{"formula": "BaFe2GeP", "sg": "I4mm", "xc": "r²SCAN", "volume of the conventional unit cell [Å³]": 204.3, "number of formula units Z": 2, "volume per atom [Å³]": 20.43}